Task: estimate the r2SCAN+rVV10 result for C30H46 (space group P-1).
Answer: G 6.4 GPa, Young's modulus 16.4 GPa, transverse contraction ratio 0.27, theoretical density 1.17 g/cm3, bulk modulus (K) 11.2 GPa and universal anisotropy index (5G_V/GR + KV/KR − 6) 2.9

Task: estimate the DFT-r2SCAN result for La2Pt6AlSi (space group Pmmn).
Answer: shortest Pt–Si bond length 2.41 Å, shortest Pt–Al bond length 2.49 Å and shortest La–Pt bond length 3.10 Å

Q: What does DFT-r2SCAN give for the (001) surface of YNi2Ge2 (space group I4/mmm) (ending in Y over Ge)?
A: The electron work function is 2.85 eV.

Task: estimate the DFT-r2SCAN result for a random mixed crystal of (Ag0.125Cu0.875)2CdGeS4 (space group Pmn21).
Answer: formation energy -0.51 eV/atom